With LDA, we obtain for In2SbBi [I-42d, No. 122] a unit cell volume of 568.2 Å³ and a number of atoms in the cell of 16.
With HSE06+D3, we obtain for Bi3TeBr7 [P3m1] a unit-cell volume (Z = 1) of 371.5 Å³.
With r²SCAN, we obtain for NiFe5 [P-1, No. 2] a unit cell volume (Z = 1) of 69.88 Å³.
With r²SCAN, we obtain for Ni2SrAs2 [I4/mmm, No. 139] a conventional cell volume of 181.6 Å³, a number of formula units Z of 2 and a volume per atom of 18.16 Å³.
With r²SCAN, we obtain for GaInP2 [R-3m, No. 166] a volume of the conventional unit cell (hexagonal axes) of 224.4 Å³, a number of atoms in the cell of 12 and a volume per atom of 18.70 Å³.
Calculations on MoNiCa2O6 [Fm-3m, No. 225] with PBE+U yield a unit cell volume (40 atoms) of 478.8 Å³.
Calculations on GaNi2CeAs [I4mm, No. 107] with PBEsol yield a cell volume (10 atoms) of 160.4 Å³.
Calculations on Ga3InSb4 [R3m, No. 160] with PBEsol yield a cell volume V (hexagonal axes) of 721.2 Å³ and a number of atoms in the cell of 24.
Calculations on HfZr2NiSi4 [Pm] with r²SCAN yield a unit cell volume (8 atoms) of 133.1 Å³ and a volume per atom of 16.63 Å³.
Calculations on PtNiTe10 [C2/m, No. 12] with SOGGA yield a volume of the unit cell of 642.3 Å³ and a number of atoms in the cell of 24.
With r²SCAN, we obtain for Y4SeO3F4 [I4mm, No. 107] a unit cell volume of 323.5 Å³ and a number of atoms in the cell of 24.
Calculations on CuBi2S4 [Pnma, No. 62] with r2SCAN+rVV10 yield a conventional cell volume (Z = 4) of 698.3 Å³.
With r2SCAN+U, we obtain for Ni3O4 [C2/m] a unit cell volume of 137.6 Å³, a number of atoms in the cell of 14 and a volume per atom of 9.830 Å³.
Calculations on NaMg2TlBi2 [P4mm] with r2SCAN+rVV10 yield a volume of the unit cell (6 atoms) of 178.2 Å³ and a volume per atom of 29.70 Å³.
With PBEsol, we obtain for PtCo5Rh2Ru2 [C2/m, No. 12] a volume of the unit cell of 244.7 Å³ and a number of atoms in the cell of 20.
With LC-ωPBE, we obtain for Na2K3RbSb2 [P3m1, No. 156] a volume of the conventional unit cell of 301.4 Å³ and a number of formula units Z of 1.